Crystal	Space group	Method	Real dielectric function ε1(633 nm)	Imaginary relative permittivity (2nk) at 633 nm
monoclinic LaAu11Al	C2/m	r2SCAN meta-GGA	-12	16
tetragonal SrGa4Al3	P4/mmm	r2SCAN meta-GGA	-6.5	25
monoclinic Mg4Cu2In5	P2/m	r2SCAN meta-GGA	-31	17
hexagonal Ta4SnB3	P6_3/mmc	r2SCAN meta-GGA	7.9	18